DD-RSH-CAM run on Ca5Al2Sb6 (Pbam), Se on Sb's site, site 4h at 0.16 0.09 0.5 (remark: further charges may be stable) finished: transition level above valence band (+1/0) = 0.60 eV, transition level below conduction band (+1/0) = 0.02 eV
DFT (r2SCAN) run on a-O0.6667Ti0.3333, Os substitutional on Ti, avg. over sites (remark: the same calculation in HSE06 failed its lab check; a learned potential made the glass) finished: transition level above valence band (+2/+1) = 1.27 eV, transition level above valence band (+1/0) = 2.05 eV, transition level above valence band (0/-1) = 2.48 eV, transition level above valence band (-1/-2) = 2.66 eV, transition level above valence band (0/-2) = 2.57 eV
DD-RSH-CAM run on rhombohedral barium titanium oxide, Fe interstitial defect (remark: further charges may be stable) finished: transition level above valence band (+4/+3) = 0.95 eV, transition level below conduction band (+4/+3) = 4.27 eV, transition level above valence band (+2/+1) = 3.66 eV, transition level below conduction band (+2/+1) = 1.56 eV
DD-RSH-CAM run on cubic Al3SmPb2O8 (Pn-3m, cubic), O vacancy defect, Wyckoff 8e, x = 0.14, y = 0.14, z = 0.14 (remark: The perfect crystal gains by a distortion that a defect or a carrier set off in another calculation, so it is probably unstable at 0 K, and these numbers are for the undistorted form; 4f levels left out) finished: transition level above valence band (+2/+1) = 2.58 eV, transition level below conduction band (+2/+1) = 2.68 eV, transition level above valence band (+1/0) = 3.09 eV, transition level below conduction band (+1/0) = 2.16 eV, transition level above valence band (0/-1) = 4.71 eV, transition level below conduction band (0/-1) = 0.55 eV
r2SCAN with HSE06 band edges run on RhSbSe (P213), Rh vacancy finished: transition level above valence band (0/-1) = 0.59 eV, transition level below conduction band (0/-1) = 0.60 eV, transition level above valence band (-1/-2) = 0.92 eV, transition level below conduction band (-1/-2) = 0.27 eV, transition level above valence band (-2/-3) = 0.96 eV, transition level below conduction band (-2/-3) = 0.23 eV
r2SCAN+rVV10 with HSE06 band edges run on TlBiTe2 (R-3m), interstitial Bi (remark: further charges may be stable) finished: transition level above valence band (+3/+2) = 0.31 eV, transition level below conduction band (+3/+2) = 0.36 eV, transition level above valence band (+2/+1) = 0.36 eV, transition level below conduction band (+2/+1) = 0.30 eV, transition level above valence band (+1/-1) = 0.48 eV, transition level below conduction band (+1/-1) = 0.19 eV
r2SCAN with HSE06 band edges run on rhombohedral K3CO3F (R-3c, rhombohedral), Cl substitutional on O finished: transition level above valence band (+1/0) = 2.69 eV, transition level below conduction band (+1/0) = 3.18 eV, transition level above valence band (0/-1) = 3.66 eV, transition level below conduction band (0/-1) = 2.22 eV
r2SCAN with HSE06 band edges run on orthorhombic Sr2BN2F (Pnma, orthorhombic), Sr vacancy defect, 4c (0.18, 0.25, 0.52) (remark: further charges may be stable) finished: transition level above valence band (-1/-2) = 1.26 eV, transition level below conduction band (-1/-2) = 2.48 eV
DFT (r2SCAN) run on theta-aluminium oxide, Si substitutional on Al finished: transition level above valence band (+1/-1) = 5.37 eV
r2SCAN with HSE06 band edges run on monoclinic Y2K5Si4O13F (P21/m, monoclinic), S substitutional on F finished: transition level above valence band (+1/0) = 0.81 eV, transition level below conduction band (+1/0) = 5.36 eV, transition level above valence band (0/-1) = 2.09 eV, transition level below conduction band (0/-1) = 4.08 eV
DD-RSH-CAM run on δ′-strontium metasilicate, O vacancy defect, Wyckoff 4e, x = 0.4, y = 0.63, z = 0.55 (remark: further charges may be stable) finished: transition level above valence band (+2/0) = 5.20 eV, transition level below conduction band (+2/0) = 3.57 eV
hybrid DFT (HSE06) run on orthorhombic Cs2Te3 (Cmc21, orthorhombic), H interstitial defect finished: transition level above valence band (+1/0) = 0.80 eV, transition level below conduction band (+1/0) = 0.37 eV, transition level above valence band (0/-1) = 1.12 eV, transition level below conduction band (0/-1) = 0.05 eV
PBE0 run on monoclinic ZrO2 (P21/c), interstitial H finished: transition level above valence band (+1/-1) = 4.39 eV
r2SCAN with HSE06 band edges run on Bi2Ti4O11 (C2/c), Pb on Bi's site finished: transition level above valence band (+1/-1) = 0.88 eV, transition level below conduction band (+1/-1) = 2.72 eV
hybrid DFT (HSE06) run on rutile stannic oxide (P42/mnm, tetragonal), complex formed by a N substitutional on O and a Zn substitutional on Sn finished: transition level above valence band (+3/+2) = 1.67 eV, transition level below conduction band (+3/+2) = 1.17 eV, transition level above valence band (+2/0) = 2.21 eV, transition level below conduction band (+2/0) = 0.63 eV, transition level above valence band (0/-2) = 2.24 eV, transition level below conduction band (0/-2) = 0.60 eV
hybrid DFT (HSE06) run on orthorhombic LISe, In vacancy defect finished: transition level above valence band (-1/-3) = 2.18 eV, transition level below conduction band (-1/-3) = 0.48 eV
hybrid DFT (HSE06) run on cubic Ga5Bi3O12 (Ia-3d, cubic), Ga interstitial finished: transition level above valence band (+3/+1) = 3.00 eV, transition level below conduction band (+3/+1) = 1.40 eV
hybrid DFT (HSE06) run on monoclinic InAuS (P21/c, monoclinic), In-on-Au antisite defect finished: transition level above valence band (+2/+1) = 0.94 eV, transition level below conduction band (+2/+1) = 0.45 eV, transition level above valence band (+1/0) = 0.99 eV, transition level below conduction band (+1/0) = 0.39 eV
r2SCAN with HSE06 band edges run on monoclinic BaTeO3 (barium tellurite) (P21/m, monoclinic), O vacancy defect, Wyckoff 2e, x = 0.85, y = 0.25, z = 0.89 finished: transition level above valence band (+2/0) = 1.95 eV, transition level below conduction band (+2/0) = 1.95 eV, transition level above valence band (0/-1) = 3.45 eV, transition level below conduction band (0/-1) = 0.45 eV
hybrid DFT (HSE06) run on molybdenite (molybdenum(IV) sulfide) (P63/mmc, hexagonal), complex formed by a W substitutional on Mo and a Mo vacancy defect (remark: W_Mo–v_Mo(-3) may not be converged) finished: transition level above valence band (-2/-3) = 1.29 eV, transition level below conduction band (-2/-3) = 0.14 eV
r2SCAN with HSE06 band edges run on trigonal Ca3SeS2 (P-3m1, trigonal), La substitutional on Ca, Wyckoff 2d, x = 1/3, y = 2/3, z = 0.33 finished: transition level above valence band (+1/0) = 3.06 eV, transition level below conduction band (+1/0) = 0.05 eV
PBE0 run on fluorite calcium fluoride, Y substitutional on Ca (remark: the host may rearrange around Y_Ca(-1)) finished: transition level above valence band (+1/-1) = 9.20 eV
r2SCAN+rVV10 with HSE06 band edges run on cubic Bi4Au3Sm3 (I-43d, cubic), Te substitutional on Bi (remark: 4f levels left out) finished: transition level above valence band (+1/0) = 0.77 eV, transition level below conduction band (+1/0) = 0.00 eV
r2SCAN with HSE06 band edges run on wurtzite boron phosphide, Cu interstitial defect finished: transition level above valence band (+1/0) = 1.65 eV, transition level below conduction band (+1/0) = 0.06 eV